First-principles data

According to DFT-r2SCAN, La3YIn2 [Pmc21, No. 26] has a plasma frequency of 1.54 eV, a rms Fermi velocity of 1.86 ×10⁵ m/s, a resistivity times mean free path of 42.1 ×10⁻¹⁶ Ω m², a lowest plasma frequency of 1.44 eV, a highest plasma frequency of 1.68 eV and a resistivity times mean free path along best axis of 37.8 ×10⁻¹⁶ Ω m². According to rVV10, Hf2PtSe3Te3 [Cm, No. 8] (-2% uniaxial strain along [010]) has an energy relative to the unstrained cell of 3.074 meV/atom and a uniaxial stress, positive in tension of -1.796 GPa. According to r2SCAN+rVV10, ScOF [Pmmn, No. 59] has a mean Bader basin volume (Sc) of 8.4 Å³, a mean Bader basin volume (O) of 12.9 Å³ and a mean Bader basin volume (F) of 13.1 Å³. According to r2SCAN with spin–orbit coupling, Rb3Na3MnBr8 [R-3m] has a magnetic anisotropy constant of 0.0072 MJ/m³, a magnetic anisotropy energy of 0.022 meV per magnetic atom and a spin magnetisation of 0.12 T. According to DFT-r2SCAN, Ga2SnO4 [Ama2, No. 40] has an electrons per atom (filled shells, Sn 5p) of 1.1, a band centre from the valence band top (filled shells, Sn 5p) of -2.56 eV, an electrons per atom (filled shells, O 2p) of 5.0 and a band centre from the valence band top (filled shells, O 2p) of -3.20 eV. At the optPBE-vdW level, RuGe [C2/m, No. 12] (+2% uniaxial strain along [001]) shows a density of states within about 0.2 eV of the Fermi level of 0.771 states/eV per atom. According to DFT-r2SCAN, SrCoRuP2 [I-4m2, No. 119] has a bulk modulus of 102 GPa. At the HSE06 with spin–orbit coupling level, free carriers (electrons) in SrIr2P2 [P3221, No. 154] shows a Seebeck coefficient at 300 K (doping 1e+18 per cm³) of -587 μV/K, a Seebeck coefficient at 300 K (doping 1e+19 per cm³) of -390 μV/K, a Seebeck coefficient at 300 K (doping 1e+20 per cm³) of -201 μV/K and a Seebeck coefficient at 300 K (doping 1e+21 per cm³) of -73 μV/K.